With r2SCAN+rVV10, we obtain for CrSb3S8 [R-3m] a d ln μ/d ln V of the magnetic moment μ of 0.27 and a bulk modulus (K) of 29.0 GPa.
Calculations on the S vacancy in KAg5S3 [P-62c] (Wyck. 6h, x/a = 0.09, y/b = 0.87, z/c = 0.25) with r2SCAN with HSE06 band edges (remark: further charges may be stable) yield a ZPL (e⁻ capture at q = +1) of 0.86 eV, a lattice relaxation energy for electron capture by the +1 charge state of 0.27 eV, a mean energy of the phonons coupled to electron capture by a center of charge +1 of 17 meV, a lower limit on the Huang–Rhys factor for electron capture by a center of charge +1 of 16.0, a classical energy barrier to non-radiative electron capture by the defect in charge state +1 of 0.32 eV and a free-to-bound emission peak (radiative electron capture, initial q = +1) of 0.59 eV.
With r²SCAN, we obtain for Am2O2Cl [P-3m1] an unscreened free-carrier plasma energy ħω_p of 1.06 eV, a minimum Drude plasma frequency over polarization directions of 0.89 eV, a solar absorptance αs (opaque) of 84 %, a VLT (10 nm film) of 82 % and an average interband contribution to Im(ε) in the 800–2500 nm range of 3.0.
With r²SCAN, we obtain for La2NiSiN [P21/m] a principal component of the electric field gradient at the nickel site of -3.20 ×10²¹ V/m², a (Vxx − Vyy)/Vzz at the Ni site of 0.58, a magnitude of the Ni quadrupole coupling constant of 12.5 MHz, a highest nuclear quadrupole resonance frequency of nickel of 6.62 MHz, a principal component of the electric field gradient at the silicon site of -1.94 ×10²¹ V/m² and a (Vxx − Vyy)/Vzz at the Si site of 0.05.
Calculations on O interstitial at the NiSi/Si interface with NiSi(212) ∥ Si(001) (0.56 × 10¹⁴ atoms per square centimeter) with r²SCAN (remark: another sort of site lies lower; the contact is strongly strained; an idealized interface; this method failed its lab check) yield a segregation energy from bulk Si of -0.82 eV and an E(solute at interface) − E(solute in bulk NiSi) of -3.19 eV.
With GGA-PBEsol, we obtain for NiBiTe [Pmn21] an electronic DOS in a window of about ±0.2 eV centered on the Fermi energy of 0.591 states/eV per atom, a GH of 36.24 GPa, a Young's modulus (Voigt–Reuss–Hill average) of 95.48 GPa, a Hill-averaged Poisson ratio of 0.317, a longitudinal sound velocity vl (polycrystalline) of 3.741 km/s and a polycrystalline transverse sound velocity of 1.935 km/s.
Calculations on TiGe2O6 [C2/c] with r²SCAN yield an electronic dielectric constant of 3.71, an ionic dielectric constant ε_ion of 6.92, a RI of 1.93, a birefringence Δn of 0.096, a below-bandgap Fresnel reflectance of 0.100 and an αel of 13.1 Å³ per formula unit.
Calculations on SrVSi2O6 [C2/c] with r2SCAN+U and HSE06 yield an electronic dielectric constant of 3.06, an ionic dielectric constant ε_ion of 5.97, a RI of 1.75, a birefringence Δn of 0.041, a below-bandgap Fresnel reflectance of 0.074 and an αel of 11.5 Å³ per formula unit.
With r2SCAN+rVV10, we obtain for CaInPuBr6 [P-31c] a volume per atom of 36.2 Å3/atom.
Calculations on Rb2MoS3 [P-1] with r2SCAN+rVV10 shifted to the HSE06 gap yield a calculated offset of the absorption onset above the band gap of 0.09 eV, an optical absorption edge at 10 μm⁻¹ (direct transitions only) of 1.49 eV, a direct optical absorption coefficient α at λ = 589 nm of 2.5 per μm and a limiting efficiency of a 0.5-micrometre-thick solar cell based on the direct absorption spectrum of 28.0 %.
Calculations on AgTi2(AsO4)3 [R-3c] with r2SCAN + SOC yield a valence-band spin splitting of 0.00 meV, a VB spin-splitting coefficient α of 0.00 eV Å, a conduction-band spin splitting Δc of 0.00 meV and a spin-splitting coefficient α for conduction electrons of 0.00 eV Å.
With r²SCAN, we obtain for BaCaSbBr [R-3m] (remark: doubtful) a harmonic average of the effective mass of holes over crystal directions of 1.993 mₑ.